Within r2SCAN, orthorhombic LaGaOS2 in Pbcm (temp. 300 K) is found to have a lattice thermal conductivity (a) of 2.3 W/(m K), a lattice thermal conductivity (b) of 2.5 W/(m K) and a lattice thermal conductivity (c) of 3.0 W/(m K).
tetragonal Li4Hg3Bi in I4/mmm was studied in r2SCAN, where its resistivity times mean free path along worst axis equals 55.8 ×10⁻¹⁶ Ω m².
Within r2SCAN, tetragonal KRh2As2 in I4/mmm is found to have a plasma frequency of 3.40 eV, a rms Fermi velocity of 5.73 ×10⁵ m/s, a resistivity times mean free path of 24.9 ×10⁻¹⁶ Ω m², a lowest plasma frequency of 1.38 eV, a highest plasma frequency of 4.05 eV and a resistivity times mean free path along best axis of 17.6 ×10⁻¹⁶ Ω m².
Within r²SCAN+rVV10 with HSE06 band edges, an YPtSb(100) [F-43m]/MgGeP2(110) [I-42d] stack is found to have a valence offset (film less substrate) of 1.06 eV and a conduction offset (film less substrate) of -0.38 eV.
Within r2SCAN, rhombohedral LaMoN3 in R3c is found to have an elastic constant (C11) of 292 GPa, an elastic constant (C12) of 144 GPa, an elastic constant (C13) of 76.4 GPa, an elastic constant (C33) of 219 GPa, an elastic constant (C44) of 38.9 GPa and an elastic constant (C14) of 35.5 GPa.
Within CHGNet 0.3.0 (machine-learned potential), cubic CsCaBr3 (+0.5% axial strain in the [001] direction) is found to have an energy relative to the unstrained cell of 0.093 meV/atom and a uniaxial stress, positive in tension of 0.150 GPa.
Within r2SCAN, monoclinic Ta4Nb2Zn3C3 in C2/c is found to have a states at the Fermi level of 0.25 per eV per atom.
Within r2SCAN, cubic RaSrCaMoO6 in F-43m is found to have a mean Bader charge (Ra) of 1.63 e, a mean Bader charge (Sr) of 1.67 e, a mean Bader charge (Ca) of 1.56 e, a mean Bader charge (Mo) of 2.89 e and a mean Bader charge (O) of -1.29 e.
orthorhombic Hg2CdTeSe2 in Cmc21 was studied in r²SCAN+rVV10, where its states at the Fermi level per eV per atom of its element (Hg 5d) equals 0.00, its states at the Fermi level per eV per atom of its element (Cd 4d) equals 0.00, its states at the Fermi level per eV per atom of its element (Te 5s) equals 0.00, its states at the Fermi level per eV per atom of its element (Te 5p) equals 0.003 and its states at the Fermi level per eV per atom of its element (Se 4p) equals 0.003.
cubic Fr2UI6 in Fm-3m was studied in HSE06, where its calculated least direct gap equals 2.64 eV.
tetragonal GaGe6Sb in I-42m was studied in r2SCAN, where its formation energy equals 0.01 eV per atom.
tetragonal Cu2AsSe4 in P-42m was studied in r2SCAN, where its mean Bader charge (Cu) equals 0.46 e, its mean Bader charge (As) equals 0.60 e and its mean Bader charge (Se) equals -0.38 e.
Within r²SCAN+rVV10 with HSE06 band edges, Pnma CaSnO3(010) on I-4 ZnIn2Se4(100) is found to have a valence offset (film less substrate) of -1.64 eV and a conduction offset (film less substrate) of 0.751 eV.
Within HSE06, Co_Zn in monoclinic ZnMo2O7 in P21 is found to have a transition level above valence band (+1/0) of 1.52 eV, a transition level below conduction band (+1/0) of 3.34 eV, a transition level above valence band (0/-1) of 4.81 eV and a transition level below conduction band (0/-1) of 0.04 eV.
Within r²SCAN+D3(BJ), orthorhombic C4H16Cl6N2Pt in Immm (2 GPa) is found to have a calculated smallest direct gap of 2.363 eV.
tetragonal Nb8RhSi2Sb4 in I-42m was studied in r2SCAN, where its permittivity at 633 nm (ε1) equals 0.14 and its permittivity at 633 nm (ε2) equals 25.
Within r²SCAN+rVV10, triclinic Cu(C3H4O3N)2·2H2O in P-1 is found to have a field gradient Vzz (N) of -8.46 ×10²¹ V/m², a field gradient's asymmetry (N) of 0.84, a quadrupole coupling size (N) of 4.18 MHz, a highest NQR line (N) of 4.01 MHz, a field gradient Vzz (Cu) of -15.9 ×10²¹ V/m² and a field gradient's asymmetry (Cu) of 0.29.
Within HSE06, orthorhombic Li2SiOS2 in Cmc21 is found to have a calculated band gap of 4.79 eV.
cubic NiPt2Se4 in Fd-3m was studied in r2SCAN, where its volume equals 19.6 Å³ per atom.
rhombohedral ordered Ca2PCl0.5I0.5 in R-3m was studied in HSE06, where its elastic constant C13 equals 18.40 GPa, its elastic constant C33 equals 55.13 GPa, its elastic constant C44 equals 17.09 GPa, its Poisson's ratio (Hill average) equals 0.251, its longitudinal speed of sound in a polycrystal equals 4.751 km/s and its transverse speed of sound in a polycrystal equals 2.740 km/s.
Within r2SCAN, tetragonal YAl6 in P4/nbm is found to have a bulk modulus of 76 GPa.
Within r²SCAN with HSE06's shift, amorphous B69Na21Al10 oxide (remark: a learned potential made the glass) is found to have a calculated Tauc gap of 7.134 eV and a refractive index at 633 nm of 1.490.
Within r2SCAN, hexagonal MgZnSi in P63/mmc is found to have a density of 3.66 g/cm³, an energy above competing phases of 123 meV/atom, a cohesive energy of 2.63 eV/atom and a states at Fermi level of 0.12 per eV per atom.
tetragonal FeRhTeO6 in P42nm was studied in r²SCAN+U, where its volume equals 10.9 Å³ per atom.